Computed values

r2SCAN+rVV10 predicts that rhombohedral AuNaC2N2 (space group R-3, rhombohedral) has a volume of the unit cell (hexagonal axes, 54 atoms) of 898.5 Å³. rVV10 predicts that monoclinic C10H8BrP3O2 (space group P21/m, monoclinic) has a volume of the unit cell (Z = 2) of 647.5 Å³ and a volume per atom of 13.49 Å³. DFT (PBEsol) gives orthorhombic IrTi5 (space group Cmmm, orthorhombic) a volume of the unit cell (12 atoms) of 188.3 Å³. DFT (r2SCAN) gives cubic InPS (space group P213, cubic) a volume of the unit cell (Z = 4) of 256.7 Å³. PET-MAD-S 1.6 (machine-learned potential) gives trigonal WSiC2 (space group P3m1, trigonal) a volume of the unit cell of 45.71 Å³, a number of formula units Z of 1 and a volume per atom of 11.43 Å³. DFT (r2SCAN) predicts that trigonal NbFeTe2 (space group P3m1, trigonal) has a volume of the unit cell (4 atoms) of 103.0 Å³. OFR2 gives Zr4RhGe (space group I422) a volume of the unit cell of 233.3 Å³ and a number of formula units Z of 2. DFT (PBE) gives orthorhombic AlGa4Sb5 (space group Imm2, orthorhombic) a volume of the unit cell of 601.9 Å³ and a number of formula units Z of 2. MACE-MPA-0 (machine-learned potential) gives tetragonal Ni6FeMn (space group P4/mmm, tetragonal) a volume of the unit cell of 90.41 Å³, a number of atoms in the cell of 8 and a volume per atom of 11.30 Å³. SevenNet-l3i5 (machine-learned potential) predicts that monoclinic SrBa5Te2Se4 (space group C2/m, monoclinic) has a volume of the unit cell (24 atoms) of 921.8 Å³. MACE-MPA-0 (machine-learned potential) gives monoclinic CdCs2GeS2O2 (space group C2, monoclinic) a volume of the unit cell (Z = 2) of 432.1 Å³ and a volume per atom of 27.00 Å³. DFT (r2SCAN) predicts that orthorhombic Au2AgCa2 (space group Immm, orthorhombic) has a volume of the unit cell of 234.7 Å³, a number of formula units Z of 2 and a volume per atom of 23.47 Å³.